Calculated properties

When Na2Ni2USe4 [P-1] is calculated with r2SCAN, the nearest neighbours (Ni–Ni) is 2.42 Å, the nearest neighbours (Ni–Se) is 2.43 Å, the nearest neighbours (U–Se) is 2.82 Å and the nearest neighbours (Na–Se) is 3.00 Å.

We ran r²SCAN+U+rVV10 on CoWTeO6 [P21212, orthorhombic] and found that its nearest neighbours (W–O) is 1.73 Å, its nearest neighbours (Te–O) is 1.92 Å and its nearest neighbours (Co–O) is 2.07 Å.

We ran r2SCAN on the Zr-In-Sn compound Zr6InSn [P-6m2, hexagonal] and found that its nearest neighbours (Zr–Zr) is 3.11 Å, its nearest neighbours (Zr–In) is 3.16 Å and its nearest neighbours (Zr–Sn) is 3.16 Å.

We ran r²SCAN+rVV10 on the potassium uranium plutonium selenide K2U2PuSe6 [C2/m, monoclinic] and found that its nearest neighbours (U–Se) is 2.88 Å, its nearest neighbours (Pu–Se) is 2.93 Å and its nearest neighbours (K–Se) is 3.31 Å.

We ran r²SCAN+rVV10 on Zr3TeI7 [P3m1, trigonal] and found that its nearest neighbours (Zr–Te) is 2.84 Å and its nearest neighbours (Zr–I) is 2.88 Å.

We ran r²SCAN+rVV10 on the potassium cerium protactinium selenide K2CePa2Se6 [C2/m, monoclinic] and found that its nearest neighbours (Pa–Se) is 2.90 Å, its nearest neighbours (Ce–Se) is 2.99 Å and its nearest neighbours (K–Se) is 3.29 Å.

When Cu3Cr4Te8 [Imm2] is calculated with r2SCAN, the nearest neighbours (Cu–Te) is 2.52 Å, the nearest neighbours (Cu–Cu) is 2.56 Å, the nearest neighbours (Cu–Cr) is 2.68 Å and the nearest neighbours (Cr–Te) is 2.72 Å.

When Eu3SbN [Pm-3m, cubic] is calculated with r²SCAN+rVV10, the nearest neighbours (Eu–N) is 2.49 Å and the nearest neighbours (Eu–Sb) is 3.52 Å.

We ran r2SCAN on the Ba-Sr-Al compound BaSr4Al9 [R-3m, rhombohedral] and found that its nearest neighbours (Al–Al) is 2.69 Å, its nearest neighbours (Sr–Al) is 3.35 Å and its nearest neighbours (Ba–Al) is 3.76 Å.

When the lead chromium vanadium oxide PbCrVO5 [C2/c, monoclinic] is calculated with r²SCAN+U, the nearest neighbours (V–O) is 1.69 Å, the nearest neighbours (Cr–O) is 1.92 Å and the nearest neighbours (Pb–O) is 2.22 Å.

When SrCa2(PO4)2 [R-3m, rhombohedral] is calculated with r2SCAN, the nearest neighbours (P–O) is 1.54 Å, the nearest neighbours (Ca–O) is 2.32 Å and the nearest neighbours (Sr–O) is 2.52 Å.

We ran r2SCAN on the Sr-Cu-In compound Sr2Cu2In [Immm, orthorhombic] and found that its nearest neighbours (Cu–Cu) is 2.56 Å, its nearest neighbours (Cu–In) is 2.81 Å and its nearest neighbours (Sr–Cu) is 3.21 Å.

When Pd5AgSb [P4/mmm] is calculated with r2SCAN, the nearest neighbours (Pd–Sb) is 2.63 Å, the nearest neighbours (Pd–Ag) is 2.82 Å and the nearest neighbours (Pd–Pd) is 2.82 Å.

We ran r2SCAN on MgNbIrZn [F-43m] and found that its nearest neighbours (Ir–Zn) is 2.71 Å, its nearest neighbours (Mg–Nb) is 2.71 Å and its nearest neighbours (Nb–Ir) is 2.71 Å.

When ordered BaMg0.5Zn1.5 [Cmcm, orthorhombic] is calculated with r2SCAN, the nearest neighbours (Zn–Zn) is 2.62 Å, the nearest neighbours (Mg–Zn) is 2.91 Å and the nearest neighbours (Ba–Zn) is 3.25 Å.

When C7H5ON [P-1, triclinic] is calculated with r²SCAN+rVV10, the nearest neighbours (H–O) is 0.99 Å, the nearest neighbours (C–H) is 1.08 Å, the nearest neighbours (C–N) is 1.16 Å, the nearest neighbours (C–O) is 1.35 Å and the nearest neighbours (C–C) is 1.39 Å.